Calculated properties

According to DFT (PBEsol), CdMg₂Cu₃P₄ (P4̄2m) has a unit cell volume (Z = 1) of 178.0 Å³.
According to r2SCAN meta-GGA, Al₈Cu₄Eu (I4/mmm) has a unit cell volume of 394.9 Å³ and a number of atoms in the cell of 26.